DFT results

When cesium thallium chromium chloride (CsTlCrCl₆) in P312, No. 149 is calculated with r2SCAN+U+rVV10, the effective DOS Nv (T = 300 K) is 1.1e+21 cm⁻³, the splitting between the top valence band and the next same-spin band is 1.57 eV and the energy separation between the spin-up and spin-down valence-band maxima is 1.39 eV.

We ran r2SCAN on lead copper fluoride (PbCuF₆) in P1̄, No. 2 and found that its effective DOS Nv (T = 300 K) is 2.2e+20 cm⁻³, its splitting between the top valence band and the next same-spin band is 1.14 eV and its energy separation between the spin-up and spin-down valence-band maxima is 0.84 eV.

When potassium protactinium neptunium oxide (K₄PaNp₃O₁₂) in C2/m, No. 12 is calculated with r2SCAN, the effective DOS Nv (T = 300 K) is 2.3e+21 cm⁻³, the splitting between the top valence band and the next same-spin band is 0.29 eV and the energy separation between the spin-up and spin-down valence-band maxima is 0.00 eV.

We ran r2SCAN+rVV10 on potassium uranium vanadium selenide (K₃UV₂Se₆) in C2/m, No. 12 and found that its effective DOS Nv (T = 300 K) is 3.2e+20 cm⁻³, its splitting between the top valence band and the next same-spin band is 0.04 eV and its energy separation between the spin-up and spin-down valence-band maxima is 1.09 eV.